First-principles data

Compound & System & Functional & Result \\
\hline
lanthanum(110) [Fm-3m]/titanium disilicide (021) [Cmcm] interface, fit 3 & - & r2SCAN+rVV10 & work of separation 2.95 J/m²; shortest distance across 2.90 Å; contact potential -1.98 eV \\
chalcopyrite cadmium tin arsenide & (101) surface plane, a half-occupied layer of Cd termination above As and Cd and, on the other side, a half-occupied layer of Cd termination above As and Sn & r2SCAN+rVV10 & mean surface energy 0.79 J/m²; mean tensile surface stress averaged over directions 0.7 N/m \\